Calculated properties

SCAN gives Ga₃Al₃Sb₂PAs₃ [Cm, no. 8] (+3% [100] uniaxial strain, lateral dimensions fixed) (remark: doubtful) an electron effective mass m* of 0.20 m_e.
r2SCAN+rVV10, without spin-orbit coupling, over all directions predicts that Ag₂CdSnSeS₃ [Cm, no. 8] has an electron effective mass m* of 0.12 m_e.
r2SCAN meta-GGA gives wolframite-type NaScW₂O₈ an electron effective mass m* of 3.60 m_e.
r2SCAN+rVV10 predicts that C₃₂H₃₀Cl₄N₄O₄ [P1̄, no. 2] has an electron effective mass m* of 3.90 m_e.
r2SCAN+rVV10 predicts that C₁₀H₈CdCl₄N₂ [P2₁/c, no. 14] has an electron effective mass m* of 5.20 m_e.
BLYP gives Rb₂NaRhH₆ [P3̄m1, no. 164] an electron effective mass m* of 1.00 m_e.
r2SCAN+rVV10 gives Rb5NbS4Cl2 [Amm2] an electron effective mass m* of 2.20 m_e.
r2SCAN+rVV10 predicts that C₂₆H₄₀P₂ [P1̄, no. 2] has an electron effective mass m* of 4.20 m_e.
r2SCAN meta-GGA gives CsLiBeH₄ [P2₁/m, no. 11] an electron effective mass m* of 0.80 m_e.
OFR2 predicts that CaInAlSe4 [I-4] (+1% biaxial strain in the (100) plane) has an electron effective mass m* of 0.30 m_e.
r2SCAN meta-GGA predicts that Pr3Si6N11 [P4bm] has an electron effective mass m* of 1.60 m_e.
r2SCAN+rVV10 predicts that Rb₅O₂Br [Cmcm, no. 63] has an electron effective mass m* of 0.42 m_e.
r2SCAN+U gives BaMn(AsO₄)₂ [C2/m, no. 12] an electron effective mass m* of 15.00 m_e.
r2SCAN+U+rVV10 gives RbSrTiBr₆ [Cc, no. 9] an electron effective mass m* of 12.00 m_e.
r2SCAN+rVV10 gives Ba₂AgBi [Fm3̄m, no. 225] an electron effective mass m* of 0.16 m_e.
DFT (PBEsol) gives CaAgSbO₄ [I4̄, no. 82] an electron effective mass m* of 0.48 m_e.
r2SCAN meta-GGA gives MgCd₂Zn₂O₅ [I4̄m2, no. 119] an electron effective mass m* of 0.17 m_e.
r2SCAN+rVV10 predicts that Na₂NpI₆ [R3̄, no. 148] has an electron effective mass m* of 14.00 m_e.
r2SCAN meta-GGA predicts that CrW₃O₁₂ [P1, no. 1] has an electron effective mass m* of 5.00 m_e.
r2SCAN+U predicts that SrLaVO₄ [Cc, no. 9] has an electron effective mass m* of 2.40 m_e.
r2SCAN meta-GGA gives PbPdIO6 [C2] an electron effective mass m* of 2.20 m_e.
r2SCAN meta-GGA gives ordered W₀.₇₅Mo₀.₂₅O₃ [Pmm2, no. 25] (biaxial ε∥ = +1%, (010) plane) an electron effective mass m* of 0.27 m_e.
HSE06 with spin-orbit coupling where it matters, over all directions gives SrLaMgTaO₆ [P2₁, no. 4] (carriers: electrons) an electron effective mass m* of 2.22 m_e.
r2SCAN meta-GGA gives PdCrGeO₆ [P4₂nm, no. 102] an electron effective mass m* of 13.00 m_e.
r2SCAN meta-GGA predicts that Na2MnSc2S6 [C2/m] has an electron effective mass m* of 2.40 m_e.
DFT (PBEsol) gives KBiSeTe [R3m, no. 160] an electron effective mass m* of 0.15 m_e.
DFT (PBEsol) predicts that KTlInF7 [Imma] (Imm2 order with 0% unlike pairs) has an electron effective mass m* of 0.48 m_e.
r2SCAN+rVV10 predicts that Li₃TaS₄ [P4̄3m, no. 215] has an electron effective mass m* of 1.90 m_e.
DFT (PBEsol) predicts that Ca₂Pb₄TeSe₃S₂ [Pmm2, no. 25] has an electron effective mass m* of 0.20 m_e.
r2SCAN meta-GGA gives CaSc₂PaS₆ [R3, no. 146] an electron effective mass m* of 5.40 m_e.
HSE06+D3(BJ) predicts that BaP₂O₄H₄ [Ccce, no. 68] has an electron effective mass m* of 0.71 m_e.
r2SCAN+rVV10 gives CsTlPb₂Cl₆ [Amm2, no. 38] an electron effective mass m* of 0.43 m_e.